Computed values

## CsAuSb2 (space group C2/m)
r2SCAN+rVV10 results
states at Fermi level with spin-orbit coupling: 0.03 per eV per atom

## alpha′-aluminum hydride
DFT-r2SCAN results
highest phonon frequency: 2071 cm-1
mean phonon frequency: 928 cm-1
Debye temperature of the mean phonon frequency: 1780 K
widest phonon gap: 446 cm-1
zero point energy: 172.6 meV/atom
isochoric specific heat at 298 K: 1.29 J/(g K)

## triclinic C30H22N8O2 (space group P-1)
DFT-HSE06 results
calculated least direct gap: 2.56 eV
calculated band gap with spin-orbit coupling: 2.52 eV

## Sn3SiGe4 (space group Cm), at 0.5 GPa
DFT-PBEsol results
volume: 27 Å³/atom

## Y3Ni4Ga4 (space group Immm)
DFT-r2SCAN results
net magnetic moment: 0.0 μB/atom

## Pna21 ZnSiN2(100) on Pnma Ca2Sn(101)
r2SCAN+rVV10 results
work of separation: 2.04 J/m²
shortest distance across: 2.29 Å
interface dipole: 1.47 eV

## monoclinic BiSbTe3 (space group P2/m), CB electrons
HSE06+SOC results
Seebeck coefficient at 900 K (doping 1e+20 per cm³): -99 μV/K

## rhombohedral lanthanum silver oxide LaAgO2 (space group R-3m), hole carriers
r2SCAN+SOC results
highest power factor over relaxation time (300 K): 30 ×10¹⁰ W/(m K² s)
highest power factor over relaxation time (600 K): 55 ×10¹⁰ W/(m K² s)
highest power factor over relaxation time (900 K): 71 ×10¹⁰ W/(m K² s)

## amorphous LaAlO (atomic ratio La:Al:O = 20:20:60), Cu interstitial, mean over sites
DFT-HSE06 results
remark: this method failed its lab check; a learned potential made the glass
transition level above valence band (0/-1): 3.79 eV
transition level below conduction band (0/-1): 1.48 eV
transition level above valence band (+1/-1): 4.04 eV
transition level below conduction band (+1/-1): 1.23 eV

## tetragonal Nb5AlSn2 intermetallic (space group I4/mcm)
DFT-r2SCAN results
interband ε2 (0.5 eV): 69
interband ε2 (0.75 eV): 50
interband ε2 (1 eV): 39
interband ε2 (1.25 eV): 31
interband ε2 (1.5 eV): 28
interband ε2 (2 eV): 22

## tetragonal LaMg6In2 intermetallic (space group P4/mmm)
DFT-HSE06 results
remark: without LO-TO splitting
highest zone-center phonon frequency: 255 cm-1

## tetragonal niobium iridium indium antimonide Nb2Ir2InSb (space group I-42d)
GW (G0W0@r2SCAN) results
calculated least direct gap: 0.72 eV
quasiparticle weight at valence top: 0.78
quasiparticle weight at conduction bottom: 0.74
calculated band gap with spin-orbit coupling: 0.72 eV
calculated least direct gap with spin-orbit coupling: 0.75 eV